Simulation summary

When the Co-Cu compound CoCu in R-3m is calculated with EAM (force field), the shear modulus (Hill average) is 57.06 GPa, the Young's modulus (Hill average) is 150.8 GPa, the elastic constant C11 is 246.3 GPa, the elastic constant C12 is 104.1 GPa, the elastic constant C13 is 78.02 GPa and the elastic constant C33 is 255.8 GPa.
We ran DFT-PBEsol on the lutetium copper oxide LuCuO<sub>2</sub> in R-3m and found that its shear modulus (Hill average) is 37.88 GPa, its Young's modulus (Hill average) is 103.9 GPa, its elastic constant C11 is 197.0 GPa, its elastic constant C12 is 68.11 GPa and its elastic constant C13 is 103.1 GPa.